Computed values

In1 La1 O6 Te1 [P312, #149] was studied in r2SCAN meta-GGA, where its electron polaron coupling constant α equals 2.31, its electron-polaron binding energy E$_{b}$ equals 134 meV, its conduction-band polaron mass equals 0.82 mₑ and its effective longitudinal optical phonon frequency equals 56 meV.

Mg2 O6 Sc1 Ta1 [R3, #146] was studied in r2SCAN meta-GGA, where its electron polaron coupling constant α equals 4.19, its electron-polaron binding energy E$_{b}$ equals 378 meV, its valence-band Fröhlich constant equals 3.76, its polaronic binding energy of a hole equals 338 meV and its effective longitudinal optical phonon frequency equals 85 meV.

Within r2SCAN+rVV10 and r2SCAN, barium oxychloride [P6$_{3}$mc, #186] is found to have an electron polaron coupling constant α of 3.09, an electron-polaron binding energy E$_{b}$ of 98 meV, a conduction-band polaron mass of 0.97 mₑ and an effective longitudinal optical phonon frequency of 30 meV.

matlockite-type neodymium oxychloride was studied in r2SCAN meta-GGA, where its electron polaron coupling constant α equals 2.25, its electron-polaron binding energy E$_{b}$ equals 102 meV, its conduction-band polaron mass equals 0.80 mₑ and its effective longitudinal optical phonon frequency equals 44 meV.

Within r2SCAN meta-GGA, As3 Ca2 Mg2 [C2/m, #12] is found to have an electron polaron coupling constant α of 0.914, an electron-polaron binding energy E$_{b}$ of 26 meV, a conduction-band polaron mass of 0.60 mₑ, a valence-band Fröhlich constant of 0.993, a polaronic binding energy of a hole of 28 meV and an effective mass of the hole polaron of 0.65 mₑ.

Ba1 F1 S1 [C2/m, #12] was studied in r2SCAN meta-GGA, where its electron polaron coupling constant α equals 5.17, its electron-polaron binding energy E$_{b}$ equals 179 meV, its valence-band Fröhlich constant equals 9.25 and its effective longitudinal optical phonon frequency equals 32 meV.

BaBiO(BO3) [C2/m] was studied in r2SCAN meta-GGA, where its electron polaron coupling constant α equals 3.35, its electron-polaron binding energy E$_{b}$ equals 153 meV, its conduction-band polaron mass equals 1.8 mₑ, its valence-band Fröhlich constant equals 7.52 and its effective longitudinal optical phonon frequency equals 43 meV.

stannite CZTS was studied in r2SCAN meta-GGA, where its electron polaron coupling constant α equals 0.150, its electron-polaron binding energy E$_{b}$ equals 5.3 meV, its conduction-band polaron mass equals 0.11 mₑ, its valence-band Fröhlich constant equals 0.359 and its polaronic binding energy of a hole equals 13 meV.

Within r2SCAN meta-GGA, Pb2TmSbO6 [R-3] is found to have an electron polaron coupling constant α of 2.10, an electron-polaron binding energy E$_{b}$ of 100 meV, a conduction-band polaron mass of 0.63 mₑ, a valence-band Fröhlich constant of 3.56, a polaronic binding energy of a hole of 174 meV and an effective mass of the hole polaron of 3.2 mₑ.

Within r2SCAN meta-GGA, Al2 Ga1 N3 [Cc, #9] is found to have an electron polaron coupling constant α of 0.611, an electron-polaron binding energy E$_{b}$ of 64 meV, a conduction-band polaron mass of 0.31 mₑ, a valence-band Fröhlich constant of 1.54, a polaronic binding energy of a hole of 162 meV and an effective mass of the hole polaron of 2.0 mₑ.

apatite-type Sr$_{5}$(AsO$_{4}$)$_{3}$F was studied in r2SCAN meta-GGA, where its electron polaron coupling constant α equals 3.13, its electron-polaron binding energy E$_{b}$ equals 141 meV, its conduction-band polaron mass equals 0.90 mₑ and its effective longitudinal optical phonon frequency equals 43 meV.

calcium orthotellurate [R$\bar{3}$, #148] was studied in r2SCAN meta-GGA, where its electron polaron coupling constant α equals 2.14, its electron-polaron binding energy E$_{b}$ equals 155 meV, its conduction-band polaron mass equals 0.92 mₑ, its valence-band Fröhlich constant equals 5.60 and its effective longitudinal optical phonon frequency equals 70 meV.